First-principles data

Calculations on MnNi4Ga3 [R-3m] with r2SCAN meta-GGA yield a ρ of 8.64 g/cm3, a ΔE vs. competing phases of 26 meV/atom, an atomisation energy per atom of 4.17 eV atom⁻¹ and a DOS(EF) of 0.44 per eV per atom.
With r2SCAN+rVV10 shifted to the HSE06 gap, we obtain for LiPb2BiTe4 [P2/m] a calculated excess of the optical onset over the energy gap of 0.42 eV, an absorption threshold for vertical transitions at α = 10 μm⁻¹ of 1.20 eV, an optical absorption coefficient for vertical transitions at a wavelength of 589 nm of 100 per μm and an ideal PCE at 0.5 μm absorber thickness (direct transitions only) of 7.6 %.
Calculations on amorphous GeAsSe (atomic ratio Ge:As:Se = 19:11:70) with a learned potential yield a mass density of 3.981 g/cm3, a number density of atoms of 31.006 atoms/nm³ and a mean coordination number of 2.494.
Calculations on MoCrRh2 [I4/mmm] with r2SCAN meta-GGA yield an ε2 at 0.5 eV excluding the intraband (Drude) term of 101, an ε2 at 0.75 eV excluding the intraband (Drude) term of 50, an ε2 at 1 eV excluding the intraband (Drude) term of 52, an ε2 at 1.25 eV excluding the intraband (Drude) term of 49, an ε2 at 1.5 eV excluding the intraband (Drude) term of 42 and an ε2 at 2 eV excluding the intraband (Drude) term of 43.
Calculations on CdZnPb2Bi4 [I-4] with DFT-LDA yield an electronic DOS in a window of about ±0.2 eV centered on the Fermi energy of 0.168 states/eV per atom, an arithmetic mean of the Voigt and Reuss shear moduli of 13.59 GPa, a polycrystalline Young's modulus (Hill) of 36.64 GPa, a stiffness matrix element C11 of 51.31 GPa, a stiffness matrix element C12 of 34.62 GPa and a stiffness matrix element C13 of 34.10 GPa.
Calculations on Na2LiIBr6 [P1] with r2SCAN+rVV10 yield an enthalpy of formation of -1.0 eV atom⁻¹.
With r2SCAN meta-GGA, we obtain for a (100)-oriented surface of LaCuGa3 [I4mm] (thickness t = 6.4 Å) a mean nearest-neighbour distance of 2.614 Å, a film thickness t from the outermost nuclear positions of 4.743 Å and a shortest interatomic distance of 2.358 Å.
Calculations on C11H9N5O [P2_1] with r2SCAN+rVV10 yield an atomic volume of 9 Å^3/atom.
Calculations on SrMn4O8 [C2/m] with r2SCAN+U yield an average on-site harmonic force constant for strontium of 96 N/m, an average on-site harmonic force constant for manganese of 401 N/m and an average on-site harmonic force constant for oxygen of 220 N/m.
With r2SCAN meta-GGA, we obtain for chlorine incorporated on the sulfur sublattice (ClS) (site 1 of 4) in CsCr5S8 [C2/m] (1/16 substitution) (remark: not the ground state) a cell length a of 18.15 Å, a lattice constant b of 3.521 Å, a lattice constant c of 8.862 Å, an avg. dopant–NN distance (4 neighbors) of 2.542 Å and a change in cell volume per atom of 0.960 %.
Calculations on Cu2MnAsO6 [P1] with r2SCAN+U yield a main component Vzz of the EFG tensor at Mn of -1.20 ×10²¹ V/m², an electric field gradient asymmetry η at the manganese nucleus of 0.97, an unsigned quadrupole coupling constant (QCC) of Mn of 9.55 MHz, a highest Mn NQR frequency of 2.54 MHz, a main component Vzz of the EFG tensor at As of 3.38 ×10²¹ V/m² and an electric field gradient asymmetry η at the arsenic nucleus of 0.57.
With r2SCAN meta-GGA, we obtain for Y2PdGa [P21/m] a bare conduction-electron plasma energy Ep of 2.89 eV, a lowest unscreened intraband plasma energy over electric-field directions of 2.38 eV, a lowest-energy plasmon of 12.82 eV, a −ε1/ε2 at 633 nm of 0.51, a solar energy absorption of an opaque layer of 41 % and a light transmittance τv of a 10 nm layer of 38 %.
Calculations on PrOs2 [P6_3/mmc] with r2SCAN meta-GGA yield an average Pr Bader charge of 1.47 e and an average Os Bader charge of -0.74 e.
With r2SCAN meta-GGA, we obtain for Sc2TeO6 [P4_2/mnm] (temperature: 300, grain: 20) a lattice contribution to the thermal conductivity at 300 K, maximized over direction (Boltzmann equation, r2SCAN functional) of 18.80 W m-1 K-1, an isotopically pure average lattice thermal conductivity at 300 K (r2SCAN, BTE) of 18.62 W m-1 K-1, a Γ_4ph/Γ_total of heat-carrying phonons at 300 K (r2SCAN, BTE) of 3.0 %, a mean free path above which phonons carry half of the heat at 300 K (Boltzmann transport, r²SCAN) of 70.3 nm, an a-axis lattice thermal conductivity at 300 K (r2SCAN, phonon BTE) of 18.14 W m-1 K-1 and a BTE-calculated b-direction phonon thermal conductivity κph at 300 K in r2SCAN of 18.14 W m-1 K-1.
Calculations on Ge5Si [I-4m2] (+1.6% biaxial strain in the (001) plane) with DFT (PBEsol) yield a calculated E_gap of 0.2 eV.
With PET-MAD-S 1.6 (machine-learned potential), we obtain for SrCaBi2O6 [R3] (-2.25% biaxial strain in the (10-10) plane) an atomic volume of 15 Å^3/atom.